First-principles data

- CuP2O6 (space group No. 15): r2SCAN+U theoretical band gap 2.32 eV
- YIr3P (space group I4mm): r2SCAN theoretical band gap 0.00 eV